Calculations on AlSbI6 (C2/c, monoclinic) with HSE yield a computed smallest valence-to-conduction band separation at the same k-point of 2.73 eV.
Calculations on CsNb2Cl7 (Fdd2, orthorhombic) with r²SCAN+rVV10 yield a computed smallest valence-to-conduction band separation at the same k-point of 0.53 eV.
Calculations on Cd9Te8Cl2 (C2, monoclinic) with r²SCAN+rVV10 yield a computed smallest valence-to-conduction band separation at the same k-point of 1.36 eV.
With HSE, we obtain for Cs2PdCl6 (I4/mmm, tetragonal) a computed smallest valence-to-conduction band separation at the same k-point of 1.90 eV.